DFT results

Calculations on Ti2NbCdC2 in P63/mmc (plane: (0 0 1), along: 1 0 0) with DFT (r2SCAN) yield an ideal shear strength on the (001) plane along the a axis of 3.7 GPa and a shear strain at peak stress of 8 %.